crystal & space group & method & result \\
\hline
CaZnO2 & C2/m & rigid-ion Morse (force field) & cell volume (24 atoms) 277.3 Å³ \\
rhombohedral VMoC$_{2}$ & R3m & DFT-r2SCAN & unit cell volume (hexagonal axes) 116.2 Å³; number of atoms in the cell 12; volume per atom 9.682 Å³ \\